Simulation summary

Crystal & Space group & Method & Result \\
\hline
AsAu$_{2}$BiSr$_{2}$ & P$\bar{6}$m2, hexagonal & r²SCAN+rVV10 & volume of the unit cell (6 atoms) 161.6 Å³ \\
HfO$_{4}$Sn & Cmmm, orthorhombic & DFT (r2SCAN) & volume of the unit cell 147.4 Å³; number of formula units Z 2 \\
CoNi$_{2}$RuSi$_{8}$ & Cmmm, orthorhombic & DFT-PBE & volume of the unit cell 327.5 Å³; number of atoms in the cell 24 \\
AgBaMg & P$\bar{6}$m2, hexagonal & hybrid DFT (HSE06) & volume of the unit cell (Z = 1) 102.0 Å³ \\
O$_{5}$Pb$_{4}$Zn & I$\bar{4}$, tetragonal & DFT (r2SCAN) & volume of the unit cell (20 atoms) 375.0 Å³; volume per atom 18.75 Å³ \\
TiGeSi & F222 & DFT-PBEsol & volume of the unit cell 351.5 Å³; number of formula units Z 8; volume per atom 14.64 Å³ \\
Cu2ZnSiTe2Se2 & C2 & hybrid DFT (HSE06) & volume of the unit cell (Z = 2) 385.6 Å³ \\
InAl3S4 & P63mc & MACE-MPA-0+D3(BJ) (machine-learned potential) & volume of the unit cell (16 atoms) 362.2 Å³ \\
Al$_{24}$SrTi$_{7}$ & P4/mmm, tetragonal & DFT (r2SCAN) & volume of the unit cell 524.5 Å³; number of atoms in the cell 32; volume per atom 16.39 Å³ \\
Zn2SSe & R3m & DFT-PBEsol & volume of the unit cell (hexagonal axes) 249.5 Å³; number of atoms in the cell 12 \\
SrSn3Te4 & Pm & r²SCAN+rVV10 & volume of the unit cell (8 atoms) 263.4 Å³ \\
Cu$_{2}$GeMgTe$_{4}$ & I$\bar{4}$, tetragonal & DFT (r2SCAN) & volume of the unit cell 454.9 Å³; number of atoms in the cell 16 \\
Nb3Mo3Co7 & R3m & MACE-MPA-0 (machine-learned potential) & volume of the unit cell (hexagonal axes) 512.4 Å³; number of formula units Z 3 \\
CuI$_{2}$K & I$\bar{4}$2d, tetragonal & hybrid DFT (HSE06) & volume of the unit cell (16 atoms) 597.2 Å³ \\
Ag2Al & Cm & DFT-PBEsol & volume of the unit cell (Z = 4) 194.8 Å³; volume per atom 16.23 Å³ \\
AsMnSe$_{4}$ & C2/m, monoclinic & r²SCAN+rVV10 & volume of the unit cell (Z = 2) 266.8 Å³ \\
Zn2OS & I-42d & DFT-PBEsol & volume of the unit cell 241.8 Å³; number of atoms in the cell 16 \\
rhombohedral NaNbO$_{3}$ & R3c, rhombohedral & BLYP & volume of the unit cell (hexagonal axes) 382.7 Å³; number of atoms in the cell 30 \\
Pd4CuIn3 & P4/mmm & SevenNet-l3i5 (machine-learned potential) & volume of the unit cell 135.9 Å³; number of atoms in the cell 8 \\
Br$_{3}$K & R$\bar{3}$m, rhombohedral & MACE-MPA-0 (machine-learned potential) & volume of the unit cell (hexagonal axes, 12 atoms) 587.8 Å³; volume per atom 48.98 Å³ \\
Li2Zn3Te4 & P-43m & PET-MAD-S 1.6 (machine-learned potential) & volume of the unit cell 239.0 Å³; number of formula units Z 1; volume per atom 26.55 Å³ \\
BiCu$_{2}$Te$_{4}$Y & P2/m, monoclinic & DFT (r2SCAN) & volume of the unit cell 231.8 Å³; number of formula units Z 1; volume per atom 28.98 Å³ \\
AuSnO3 & Cmmm & DFT (r2SCAN) & volume of the unit cell (Z = 4) 263.0 Å³ \\
FeCo3 & Pmmn & SevenNet-l3i5 (machine-learned potential) & volume of the unit cell 170.6 Å³; number of atoms in the cell 16; volume per atom 10.66 Å³ \\